Calculated properties

triclinic Pt6Cu5 [P-1, triclinic]; r2SCAN; Pt 5d PDOS per atom integrated over occupied states 9.1; normalized first moment of the occupied Pt 5d projected density of states about EF -3.24 eV; Cu 3d PDOS per atom integrated over occupied states 9.7; normalized first moment of the occupied Cu 3d projected density of states about EF -2.41 eV
Tm2O2S (0001) (P-3m1)/ZrO2 (111) (Fm-3m); r²SCAN+rVV10 with HSE06 band edges (remark: 4f levels left out); ΔEv (Tm2O2S relative to ZrO2) 0.99 eV; ΔEc (Tm2O2S relative to ZrO2) 0.13 eV
tetragonal Ba2Th3As3S2 [I4/mmm, tetragonal]; r²SCAN+rVV10; magnetization M 0.00 μ_B/atom
cubic CaAg3O4 [Pm-3n, cubic]; r2SCAN; average Ag Bader charge 0.85 e; average Ca Bader charge 1.63 e; average O Bader charge -1.04 e